DFT results

Sn3Hf2O10 (space group R-3m, no. 166) by RPBE → unit cell volume (hexagonal axes) 524.9 Å³, number of formula units Z 3
SrMnO6S (space group P-1, no. 2) by r2SCAN+U → unit cell volume 949.7 Å³, number of formula units Z 8, volume per atom 13.19 Å³
Bi3O4I (space group P4/mmm, no. 123) by AM05 → unit cell volume 152.3 Å³, number of atoms in the cell 8, volume per atom 19.04 Å³
HgI2 (mercury diiodide) (space group Pa-3, no. 205) by r2SCAN+D4 → unit cell volume (Z = 4) 534.5 Å³, volume per atom 44.54 Å³